Calculated properties

[r²SCAN] Mg2CdO3 (Cc): average self-force constant of Mg = 210 N/m, average self-force constant of Cd = 158 N/m, average self-force constant of O = 193 N/m
[r²SCAN+rVV10] amorphous Al0.58Si0.35Ba0.07OxNy (N/(N+O) = 0.4) (remark: a learned potential made the glass): dens. = 3.27 g/cm³
[r²SCAN+rVV10] Cr2SnBi (P-6m2): mass per unit volume = 8.17 g/cm³, E_coh = 3.25 eV atom⁻¹, N(E_F) = 0.443 per eV per atom
[r²SCAN] SrCuScS3 (P21/m): B/G ratio = 1.68, longitudinal sound velocity = 5.47 km/s, speed of sound (transverse waves) = 3.15 km/s, mean sound speed = 3.49 km/s, Debye characteristic temperature = 378 K, lower limit of lattice thermal conductivity = 0.86 W/mK
[r²SCAN] LuTa3O9 (P21/m), (101) surface: γ_surf = 0.8 J/m2
[r²SCAN+SOC] Hg2Ge2AsP3 (C2) (remark: The undoped crystal's own electrons and holes change the coefficient by 10 μV/K or more up to 10¹⁸ per cm³ at 300 K, up to 10¹⁹ at 600 K and up to 10¹⁹ at 900 K, and the second set's often at heavier doping and lower temperature too. Those values, of which some even have their sign reversed, hang on the gap, and on giving electrons and holes the same relaxation time. r2SCAN usually makes a gap too narrow. HSE06 gives these bands a gap of 0.49 eV): undoped σ/τ along the least conducting axis at 300 K = 0.069 ×10¹⁸ per Ω m s, undoped σ/τ along the least conducting axis at 600 K = 0.45 ×10¹⁸ per Ω m s, undoped σ/τ along the least conducting axis at 900 K = 1.1 ×10¹⁸ per Ω m s
[r²SCAN] Li3RuH7 (P42/mnm): energy above the convex hull = 0.0 meV atom⁻¹, E_coh = 2.87 eV atom⁻¹, mass per unit volume = 2.47 g/cm³
[r²SCAN+rVV10 with HSE06 band edges] BaMgF4 (010) [Cmc21]/Sr3BiN (110) [Pm-3m]: valence band lineup (BaMgF4 measured from Sr3BiN) = -7.50 eV, conduction band lineup (BaMgF4 measured from Sr3BiN) = 1.24 eV
[HSE06] Ba3In2O6 (I4/mmm), 3d5/2 core orbital of indium: binding energy relative to the valence band maximum = 439.80 eV
[r²SCAN+rVV10] LaGaSe2 (R-3m): mass per unit volume = 5.23 g/cm³, formation energy ΔE_cp relative to the most competing phases = 210 meV atom⁻¹, E_coh = 4.60 eV atom⁻¹
[r²SCAN] yttrium tantalate (P-4m2) (remark: doubtful): electron effective mass = 0.74 m₀
[r²SCAN] wurtz-stannite Ag2CdGeS4, neutral Ge vacancy (V_Ge), Ge-rich growth conditions: ΔE_f = 4.3 eV
[r²SCAN] La8RuIr2Pd (P2/m): magnitude of the Pd quadrupole coupling constant = 124 MHz, highest ν_NQR(Pd) = 35.0 MHz
[r²SCAN+rVV10 shifted to the HSE06 gap] Ag2HgSeCl2 (Cmc21): n (E ∥ a, λ = 589 nm) = 2.36, refractive index along the b axis at 589 nm = 2.49, c-axis refractive index at 589 nm = 2.46
[r²SCAN] ScHf4N5(0001) slab (R-3m), terminated by half a plane of Sc, with N beneath: scalar surface stress ½ Tr f (positive if tensile) = 0.0 N/m
[r²SCAN] Sc2Co3Ru (P63/mmc): magnetic polarization J = 0.57 T, degree of spin polarisation at the Fermi energy = -50 %